Simulation summary

[r2SCAN+rVV10] Br48InSb15 in Cm, (10-1) face: surface energy per unit area = 0.2 J/m^2
[r2SCAN] As5Ca3InW in P6_3mc: magnetic moment = 0.0 μ_B/atom
[r2SCAN] AlGa3Ge2Y3 in P-62m: elastic tensor component C11 = 96.5 GPa, elastic tensor component C12 = 73.5 GPa, elastic tensor component C13 = 52.1 GPa, elastic tensor component C33 = 143 GPa, elastic tensor component C44 = 35.1 GPa
[r2SCAN] BO2TeY in Cmc2_1 (remark: signs depend on the cell's orientation): frequency-doubling coefficient d31 = 1.71 pm/V, frequency-doubling coefficient d32 = 0.94 pm/V, frequency-doubling coefficient d33 = -0.87 pm/V